Within PBEsol, Si₄TaTi (Amm2) is found to have a unit cell volume (12 atoms) of 170.9 Å³.

Rh₃Y (P6₃/mmc) was studied in r2SCAN+rVV10, where its unit cell volume equals 406.1 Å³ and its number of formula units Z equals 6.

CrLiO₂ (Cmc2₁) was studied in r2SCAN, where its unit cell volume (32 atoms) equals 283.2 Å³.

Within PBEsol, As₄Ga₈NP₃ (R3m) is found to have a unit cell volume (hexagonal axes, 48 atoms) of 964.5 Å³.

MnSe₄Tb₂ (Pnma) was studied in r2SCAN, where its unit cell volume (Z = 4) equals 784.3 Å³.

Within r2SCAN, Ni₆PRu₂Th₂ (Amm2) is found to have a unit cell volume of 326.3 Å³ and a number of formula units Z of 2.

Within MACE-MPA-0+D3(BJ) (machine-learned potential), LiPO2 (P21/m) is found to have a unit cell volume of 94.93 Å³, a number of atoms in the cell of 8 and a volume per atom of 11.87 Å³.

Within r2SCAN, AsRhTe (P2₁3) is found to have a unit cell volume of 238.8 Å³ and a number of formula units Z of 4.

ordered HfS₀.₅Se₀.₅Te (P3m1) was studied in optB88-vdW, where its unit cell volume (6 atoms) equals 167.2 Å³ and its volume per atom equals 27.86 Å³.

In2PN (P-4m2) was studied in r2SCAN, where its unit cell volume equals 80.96 Å³ and its number of atoms in the cell equals 4.

Within r2SCAN, O₃₂WZr₁₅ (I4̄2m) is found to have a unit cell volume of 1076 Å³ and a number of atoms in the cell of 96.

HfMgPdPt (F4̄3m) was studied in r2SCAN, where its unit cell volume equals 271.1 Å³, its number of formula units Z equals 4 and its volume per atom equals 16.94 Å³.

Within r2SCAN+rVV10, Cl₈Hg₂KSc (P1̄) is found to have a unit cell volume of 327.5 Å³ and a number of formula units Z of 1.

Within r2SCAN+rVV10, zinc-blende NTa (F4̄3m) is found to have a unit cell volume of 106.0 Å³ and a number of formula units Z of 4.

Within LDA, Hg2AsF (R3m) is found to have a unit cell volume (hexagonal axes, Z = 3) of 234.5 Å³.

Y3HfN4 (R-3m) was studied in r2SCAN, where its unit cell volume (hexagonal axes, Z = 3) equals 329.3 Å³ and its volume per atom equals 13.72 Å³.